First-principles data

| Compound | Space group | Functional | Remark | Result |
|---|---|---|---|---|
| 2H-CuInO2 | P63/mmc | r2SCAN+U | - | calculated density 6.37 g/cm3; energy relative to the most stable decomposition products 10 meV atom⁻¹ |
| Mn₄CoIrSi₂ (manganese cobalt iridium silicide) | #115 | r2SCAN meta-GGA | - | calculated density 9.12 g/cm3 |
| ordered Hf₀.₅Ti₀.₅N | #123 | r2SCAN meta-GGA | - | calculated density 9.90 g/cm3; energy relative to the most stable decomposition products 46 meV atom⁻¹; cohesive energy 7.04 eV atom⁻¹; total DOS at the Fermi energy 0.40 per eV per atom |
| Al₂₉B₁₂Ni₅₀Si₉ glass | - | r2SCAN meta-GGA | a learned potential made the glass | mass density (ρ) 6.028 g/cm3; ⟨CN⟩ 11.62; mean bond length ⟨d⟩ 2.490 Å; formation energy -0.372 eV atom⁻¹ |
| intermetallic CeAu₄ZnGa | #129 | DFT (PBEsol) | - | calculated density 13.76 g/cm3; mean distance to the closest neighbouring atom 2.761 Å; lattice parameter along the a axis 6.944 Å; c 5.322 Å |
| Zr₀.₆₃Al₀.₃₇O₁.₈₁₅ glass | - | r2SCAN+rVV10 | a learned potential made the glass | mass density (ρ) 4.760 g/cm3; E-modulus 128.607 GPa; average cation coordination number 5.758; mean bond length ⟨d⟩ 2.033 Å; formation energy -3.508 eV atom⁻¹ |
| V₃NP | #140 | r2SCAN meta-GGA | - | calculated density 5.798 g/cm3; mean distance to the closest neighbouring atom 2.067 Å; lattice parameter along the a axis 5.264 Å; c 8.177 Å; average distance from the V site to its 2 nearest neighbors 1.995 Å |
| Si₀.₅Y₀.₃₂Al₀.₁₈O₁.₇₅ glass | - | r2SCAN+rVV10 | a learned potential made the glass | mass density (ρ) 3.47 g/cm3 |